revPBE+D3 gives Rh2Si (space group Pnma) a total magnetic moment of 0.00 μB per formula unit.
DFT-r2SCAN gives Mn4NaO8 (space group C2/m) a magnetic moment per formula unit of 0.00 μB.
r²SCAN+rVV10 predicts that C24H24Cu2N6O12 (space group P-1) has a total spin moment of 0.00 μB per formula unit.
DFT-r2SCAN predicts that Co15Ti2Y2 (space group R-3m) has a net moment of 21.24 μB/formula unit.
r²SCAN+rVV10 predicts that Hg2Cd2ZnTe5 (space group C2) has a net magnetisation of 0.00 μB per formula unit.
r²SCAN+rVV10 predicts that Rb2Te (space group R-3) has a net moment of 0.00 μB/formula unit.
DFT-r2SCAN gives In3Ni2Tm (space group Imm2) (remark: 4f moments left out) a total magnetic moment per formula unit of 0.00 μB.
DFT-r2SCAN predicts that NiAgLi4O3 (space group P4/mmm) (remark: the magnetic order is undecided) has a net moment m per formula unit of 0.00 Bohr magnetons.